Simulation summary

Within r²SCAN, Ba2ScIrO6 [Fm-3m] is found to have a CV at 50 K of 37 J/(mol K), a CV at 100 K of 95 J/(mol K), a CV at 200 K of 170 J/(mol K), a CV at 298 K of 205 J/(mol K), a CV at 600 K of 236 J/(mol K) and a CV at 1000 K of 244 J/(mol K).
Zr2S [Pnnm] was studied in r²SCAN, where its CV at 50 K equals 13.5 J/(mol K), its CV at 100 K equals 39.9 J/(mol K), its CV at 200 K equals 62.1 J/(mol K), its CV at 298 K equals 68.7 J/(mol K), its CV at 600 K equals 73.2 J/(mol K) and its CV at 1000 K equals 74.1 J/(mol K).